DFT results

DFT (r2SCAN) gives La5Pt4AuAl15 intermetallic in I4mm an elastic stiffness constant C11 of 159 GPa, an elastic stiffness constant C12 of 48.7 GPa, an elastic stiffness constant C13 of 73.8 GPa, an elastic stiffness constant C33 of 161 GPa, an elastic stiffness constant C44 of 53.2 GPa and an elastic stiffness constant C66 of 48.9 GPa.

DFT (r2SCAN) gives Ca2Ir4ZnGa3 intermetallic in P-4m2 an elastic stiffness constant C11 of 170 GPa, an elastic stiffness constant C12 of 83.8 GPa, an elastic stiffness constant C13 of 129 GPa, an elastic stiffness constant C33 of 178 GPa, an elastic stiffness constant C44 of 33.7 GPa and an elastic stiffness constant C66 of 44.5 GPa.

DFT (r2SCAN) predicts that TiPd2Ag intermetallic in P4/mmm has an elastic stiffness constant C11 of 189 GPa, an elastic stiffness constant C12 of 175 GPa, an elastic stiffness constant C13 of 121 GPa, an elastic stiffness constant C33 of 218 GPa, an elastic stiffness constant C44 of 60.4 GPa and an elastic stiffness constant C66 of 96.9 GPa.

DFT (r2SCAN) predicts that the titanium gold arsenide Ti6AuAs2 in P-62m has an elastic stiffness constant C11 of 252 GPa, an elastic stiffness constant C12 of 109 GPa, an elastic stiffness constant C13 of 99.5 GPa, an elastic stiffness constant C33 of 199 GPa and an elastic stiffness constant C44 of 85.8 GPa.

DFT (r2SCAN) gives Sr2Au3In2 intermetallic in Cmcm an elastic stiffness constant C44 of 15.4 GPa, an elastic stiffness constant C55 of 38.3 GPa and an elastic stiffness constant C66 of 9.6 GPa.

DFT (r2SCAN) predicts that Ba2IrCuAl4 intermetallic in Amm2 has an elastic stiffness constant C44 of 18.2 GPa, an elastic stiffness constant C55 of 23.8 GPa and an elastic stiffness constant C66 of 56.8 GPa.

r2SCAN+rVV10 predicts that C4H10CuN12 in P2_1/c has an elastic stiffness constant C11 of 55.5 GPa, an elastic stiffness constant C12 of 16.3 GPa, an elastic stiffness constant C13 of 19.4 GPa, an elastic stiffness constant C22 of 50.7 GPa, an elastic stiffness constant C23 of 19.9 GPa and an elastic stiffness constant C33 of 29.1 GPa.

r2SCAN+rVV10 predicts that C10H5IO3 in P-1 has an elastic stiffness constant C24 of -0.8 GPa, an elastic stiffness constant C25 of -2.0 GPa, an elastic stiffness constant C26 of 0.8 GPa, an elastic stiffness constant C34 of 5.4 GPa, an elastic stiffness constant C35 of -4.7 GPa and an elastic stiffness constant C36 of -0.7 GPa.

r2SCAN+rVV10 gives NNiTe in P2_1/c an elastic stiffness constant C44 of 25.7 GPa, an elastic stiffness constant C55 of 9.4 GPa, an elastic stiffness constant C66 of 5.3 GPa, an elastic stiffness constant C15 of -4.3 GPa, an elastic stiffness constant C25 of -4.6 GPa and an elastic stiffness constant C35 of 0.6 GPa.

DFT (r2SCAN) gives Mn4GeS8 in F222 an elastic stiffness constant C44 of 14.0 GPa, an elastic stiffness constant C55 of 15.2 GPa and an elastic stiffness constant C66 of 42.8 GPa.

DFT (r2SCAN) predicts that ZnS in P3m1 has an elastic stiffness constant C11 of 129 GPa, an elastic stiffness constant C12 of 59.9 GPa, an elastic stiffness constant C13 of 45.1 GPa, an elastic stiffness constant C33 of 147 GPa, an elastic stiffness constant C44 of 30.6 GPa and an elastic stiffness constant C14 of 0.0 GPa.

DFT (r2SCAN) predicts that MnNi4Zn in C2/m has an elastic stiffness constant C46 of -3.6 GPa.